r2SCAN gives SrAg3Ga9 (C2/m, No. 12) a plasma frequency of 5.62 eV, a rms Fermi velocity of 8.52 ×10⁵ m/s, a resistivity times mean free path of 14.0 ×10⁻¹⁶ Ω m², a lowest plasma frequency of 4.56 eV, a highest plasma frequency of 6.32 eV and a resistivity times mean free path along best axis of 11.8 ×10⁻¹⁶ Ω m².
r2SCAN predicts that BaAgAu2Si (P4/mmm, No. 123) has a plasma frequency of 5.79 eV, a rms Fermi velocity of 10.4 ×10⁵ m/s, a resistivity times mean free path of 16.0 ×10⁻¹⁶ Ω m², a lowest plasma frequency of 3.48 eV, a highest plasma frequency of 6.65 eV and a resistivity times mean free path along best axis of 12.7 ×10⁻¹⁶ Ω m².
r2SCAN gives BaIn3Sn (Cmcm, No. 63) a plasma frequency of 4.40 eV, a rms Fermi velocity of 8.84 ×10⁵ m/s, a resistivity times mean free path of 24.9 ×10⁻¹⁶ Ω m², a lowest plasma frequency of 1.97 eV, a highest plasma frequency of 5.34 eV and a resistivity times mean free path along best axis of 17.8 ×10⁻¹⁶ Ω m².
r2SCAN predicts that La3Ni2Ga3 (P-62m, No. 189) has a plasma frequency of 3.57 eV, a rms Fermi velocity of 3.75 ×10⁵ m/s, a resistivity times mean free path of 15.1 ×10⁻¹⁶ Ω m², a lowest plasma frequency of 2.54 eV, a highest plasma frequency of 5.04 eV and a resistivity times mean free path along best axis of 7.48 ×10⁻¹⁶ Ω m².